DFT results

Ir4S3OCl4 in P3m1, trigonal
functional: rVV10
unit cell volume (Z = 1): 228.7 Å³
volume per atom: 19.06 Å³

hafnium titanate (HfTiO4) in I41/a, tetragonal
functional: r²SCAN
unit cell volume: 252.9 Å³
number of atoms in the cell: 24
volume per atom: 10.54 Å³

Fe2AgS4 in Fd-3m, cubic
functional: r²SCAN
remark: not the ground state
unit cell volume: 956.0 Å³
number of formula units Z: 8

ScZr2B6 in P6/mmm
functional: r²SCAN
unit cell volume: 91.80 Å³
number of atoms in the cell: 9

ScIn3N4 in Cm, monoclinic
functional: PET-MAD-S 1.6 (machine-learned potential)
unit cell volume: 245.3 Å³
number of formula units Z: 2

PtNi2 in Immm, orthorhombic
functional: PET-OMat-S (machine-learned potential)
unit cell volume: 75.27 Å³
number of formula units Z: 2

Ba2CrF6 in Cmce, orthorhombic
functional: r²SCAN+U
unit cell volume (36 atoms): 565.6 Å³

Zn2PBr in I-42d, tetragonal
functional: HSE
unit cell volume: 384.5 Å³
number of atoms in the cell: 16
volume per atom: 24.03 Å³